Tl2CdGeS4 in I-42m was studied in HSE, where its calculated energy gap equals 1.47 eV. GeAt2 in P-3m1 was studied in HSE, where its calculated energy gap equals 1.77 eV. Mg2ZnTe3 in Cmc21 (start: HSE06) was studied in GW (G0W0@HSE06), where its calculated energy gap equals 3.73 eV. monoclinic RbAgCeBr5 in C2/c, No. 15 was studied in r²SCAN+U, where its calculated energy gap equals 2.06 eV. monoclinic AgAu2F8 in C2, No. 5 was studied in r²SCAN, where its calculated energy gap equals 0.10 eV. Within r²SCAN, trigonal Li2Ca3Sc4O8 in P-3m1, No. 164 is found to have a calculated energy gap of 0.00 eV. tetragonal NbMo2O6 in P42/mnm, No. 136 ((100)-plane biaxial strain: +3%, cell clamped out of plane) was studied in GGA-PBEsol, where its calculated energy gap equals 0.00 eV. Within MS0, monoclinic Ga4AlP4Sb in Cm, No. 8 is found to have a calculated energy gap of 0.20 eV. BaCa2O3 in P-3m1 was studied in r²SCAN, where its calculated energy gap equals 2.90 eV. orthorhombic In4AlAsSb4 in Imm2, No. 44 was studied in HISS, where its calculated energy gap equals 0.82 eV. Within r²SCAN+rVV10, Sr2MnSeO6 in I4/m (on the lattice of Sr2MnTeO6) (remark: doubtful: the gap is so narrow that the bands may be crossed or inverted) is found to have a calculated energy gap of 0.06 eV. rhombohedral Ir3S8 in R-3, No. 148 was studied in r²SCAN, where its calculated energy gap equals 0.00 eV.